Calculated properties

r2SCAN predicts that VMo2 (P21/m) has a unit cell volume of 88.85 Å³ and a number of atoms in the cell of 6.

r2SCAN gives scandium cobalt silicide (ScCo₂Si) (Fm3̄m) a unit cell volume (16 atoms) of 200.2 Å³ and a volume per atom of 12.51 Å³.